With r2SCAN, we obtain for ScMgSn2 (I4/mmm, tetragonal) a states at the Fermi level per eV per atom of its element (Sc 3d) of 1.25, a states at the Fermi level per eV per atom of its element (Sn 5s) of 0.041 and a states at the Fermi level per eV per atom of its element (Sn 5p) of 0.30.
With r2SCAN, we obtain for Hf2ZrSi2 (P4/mbm) a states at Fermi level with spin-orbit coupling of 0.69 per eV per atom and a cohesive energy with spin-orbit coupling of 6.24 eV/atom.
With r2SCAN+U, we obtain for Be4NiO5 (Pmn21) a magnetisation of 0.00 T and a lead of parallel spins over the best other order of -63 meV per magnetic atom.
With r2SCAN, we obtain for ZnIn2SnO6 (R3, rhombohedral) (+2.4% strain along the [0001] axis, no transverse cell relaxation) a lowest optical phonon at the zone centre (negative if imaginary) of 96.72 cm⁻¹, a mean electronic relative permittivity of 4.409 and a long-wavelength refractive index (mean over directions) of 2.100.
Calculations on Ba8In2Sn (Immm, orthorhombic) with r2SCAN yield a formation energy of -0.39 eV/atom.
Calculations on Pd2CuAu (Fm-3m, cubic) with r2SCAN yield a volume of 14.9 Å³/atom.
With r2SCAN+rVV10 with HSE06 band edges, we obtain for cubic NaBr (100)/rhombohedral RbDyO2 (10-11), lattice match 3 (remark: 4f levels left out) a valence offset (film less substrate) of -1.12 eV and a conduction offset (film less substrate) of -0.820 eV.
Calculations on OsO3 (P6/mmm) with TM yield a volume of 10.6 Å³/atom.
With r2SCAN, we obtain for Ti2Pt2AlSb (I-42d, tetragonal) (at a temperature of 600 K) a cubic forces at classical thermal displacements percent of harmonic of 20, a four phonon percent of heat carrying phonons scattering of 5 and a tunnelling percent of conductivity of 3.
Calculations on HfTaV2Ge2 (P4mm) with PBEsol yield a bulk modulus of 187 GPa.
Calculations on AgRhSe2 (C2/m, monoclinic) with r2SCAN yield a distance to the next valence band of 0.17 eV.
Calculations on ScMg2 (Cmcm) with r2SCAN yield a nearest neighbours (Mg–Mg) of 3.16 Å and a nearest neighbours (Sc–Mg) of 3.17 Å.
Calculations on Y4ZnAl12 (Im-3m, cubic) with r2SCAN yield a permittivity at 633 nm (ε1) of -4.6 and a permittivity at 633 nm (ε2) of 36.
With r2SCAN, we obtain for MnNi2Cu (P4/mmm, tetragonal) a states at the Fermi level per eV per atom of its element (Mn 3d) of 0.26, a states at the Fermi level per eV per atom of its element (Ni 3d) of 0.50 and a states at the Fermi level per eV per atom of its element (Cu 3d) of 0.15.
With r2SCAN+rVV10, we obtain for K3NbS4 (Pnma, orthorhombic) a distance to the next valence band of 0.03 eV.
Calculations on Ba vacancy in BaPtCl6 (C2/c) (in equilibrium with the phases into which the crystal would decompose) with r2SCAN+rVV10 with HSE06 band edges yield a formation energy with Fermi level at valence band top (charge -1) of 4.38 eV and a formation energy with Fermi level at valence band top (charge -2) of 6.09 eV.
Calculations on YScC (P3m1) with r2SCAN+rVV10 yield a cohesive energy of 5.85 eV/atom and a density of 3.95 g/cm³.
Calculations on CrPt4 (P-1, triclinic) (biaxially strained by -1.2% in the (100) plane) with PBEsol+DMFT yield a largest lasting moment of a d shell in the paramagnet of 2.646 μB and a largest instantaneous moment of a d shell of 3.172 μB.
Calculations on the (110) surface of MnFe2B (Pnma) with PBEsol yield a work function of 4.94 eV.
Calculations on ZnGa4Bi (C2/m) with r2SCAN yield a field gradient Vzz (Zn) of -1.28 ×10²¹ V/m², a field gradient's asymmetry (Zn) of 0.97, a quadrupole coupling size (Zn) of 3.77 MHz, a highest NQR line (Zn) of 1.00 MHz, a field gradient Vzz (Bi) of 9.10 ×10²¹ V/m² and a field gradient's asymmetry (Bi) of 0.81.
Calculations on tetragonal LaC2 with r2SCAN (remark: metallic, and in good metals electrons carry most of the heat) yield an electronic thermal conductivity by Wiedemann Franz at 300 K of 45 W/(m K), a bulk over shear modulus of 2.51, a longitudinal sound speed of 5.30 km/s, a transverse sound speed of 2.71 km/s, a mean sound speed of 3.03 km/s, a Debye temperature of 350 K and a minimum lattice thermal conductivity of 0.90 W/(m K).
With r2SCAN, we obtain for HfZrO4 (P-4m2, tetragonal) a lowest optical phonon at the zone centre (negative if imaginary) of 81.60 cm⁻¹.
With r2SCAN with HSE06 band edges, we obtain for H_i in Cd2SnGeP4 (I-4, tetragonal) (growth conditions most conducive to defect formation) (remark: further charges may be stable) a formation energy with Fermi level in mid gap of 1.25 eV.
With HSE06, we obtain for AlGeTe (R-3m, rhombohedral) a calculated least direct gap of 1.26 eV.